Calculated properties

SevenNet-0 (machine-learned potential) gives Ba2TiPbO6 (P4/mmm) a conventional cell volume (10 atoms) of 147.6 Å³.
r2SCAN+rVV10 gives Li2BeSiO4 (Pc) a conventional cell volume (16 atoms) of 139.4 Å³.
DFT-PBEsol gives Mg6GaSn (Amm2) a conventional cell volume (Z = 2) of 344.9 Å³.
DFT-r2SCAN predicts that NaRaPO4 (P3m1) has a conventional cell volume of 208.6 Å³, a number of atoms in the cell of 14 and a volume per atom of 14.90 Å³.
DFT-r2SCAN gives Pd4PbSb3 (#187) a conventional cell volume of 167.4 Å³ and a number of atoms in the cell of 8.
DFT-HSE06 predicts that AuGeSiP3 (#8) has a conventional cell volume of 237.5 Å³ and a number of formula units Z of 2.
r2SCAN+U predicts that Cs2Co2O5 (#12) has a conventional cell volume (Z = 4) of 695.5 Å³.
DFT-PBE gives HfV (#166) a conventional cell volume (hexagonal axes) of 110.1 Å³ and a number of atoms in the cell of 6.
DFT-r2SCAN gives Mn2NiPtSb2 (#160) a conventional cell volume (hexagonal axes) of 333.4 Å³ and a number of formula units Z of 3.
DFT (LDA) gives ordered SbP0.5As1.5Al (#160) a conventional cell volume (hexagonal axes, 24 atoms) of 619.7 Å³.
BLYP gives Ni3GaC (#221) a conventional cell volume (Z = 1) of 57.59 Å³.
PET-MAD-S 1.6 (machine-learned potential) gives ThCr2Si2-type BaRh2As2 a conventional cell volume (Z = 2) of 214.9 Å³.
MACE-MPA-0 (machine-learned potential) gives Ca2CoNiN2 (Pmmm) a conventional cell volume of 89.58 Å³ and a number of formula units Z of 1.
DFT-r2SCAN gives Pd9Se8 (#225) a conventional cell volume of 1428 Å³, a number of atoms in the cell of 68 and a volume per atom of 21.00 Å³.
DFT-PBE predicts that Sn3SiGeC3 (#160) has a conventional cell volume (hexagonal axes) of 419.6 Å³ and a number of formula units Z of 3.
HSE03 predicts that Ta2Si (#140) has a conventional cell volume (Z = 4) of 192.2 Å³.
DFT-r2SCAN predicts that MgV2S4 (#12) (remark: doubtful: a missing or small moment may come from starting with too little spin, or none) has a conventional cell volume of 232.1 Å³ and a number of atoms in the cell of 14.
DFT-PBEsol predicts that Be2CuAlTe4 (#121) has a conventional cell volume (Z = 2) of 391.8 Å³.
CHGNet 0.3.0 (machine-learned potential) predicts that TiN has a conventional cell volume (Z = 4) of 76.64 Å³.
GFN1-xTB (tight binding) gives WSSe (#160) a conventional cell volume (hexagonal axes) of 159.1 Å³, a number of formula units Z of 3 and a volume per atom of 17.68 Å³.
MACE-MPA-0 (machine-learned potential) gives cubic perovskite CsCdCl3 a conventional cell volume of 152.6 Å³ and a number of atoms in the cell of 5.
MACE-MPA-0 (machine-learned potential) predicts that RbH2PO4 (#11) has a conventional cell volume (Z = 2) of 227.4 Å³.
DFT-r2SCAN gives RbLi2Ag2Br5 (C2) a conventional cell volume of 568.8 Å³, a number of atoms in the cell of 20 and a volume per atom of 28.44 Å³.
DFT-HSE06 gives LiMgInO3 (#44) a conventional cell volume of 122.4 Å³ and a number of formula units Z of 2.